Within DFT-r2SCAN, SrHCl (No. 194) is found to have a volume of the unit cell (6 atoms) of 119.6 Å³.
CuAl3 (P63/mmc) was studied in PET-OMat-S (machine-learned potential), where its volume of the unit cell equals 121.9 Å³, its number of atoms in the cell equals 8 and its volume per atom equals 15.24 Å³.